First-principles data

crystal, space group, case, functional, phonon frequency at which cumulative κ_lat reaches 50% of the total [cm^-1], phonon frequency at which cumulative κ_lat reaches 90% of the total [cm^-1]
orthorhombic CuO2Pt, Pmna, temperature: 600 K, DFT-r2SCAN, 59, 150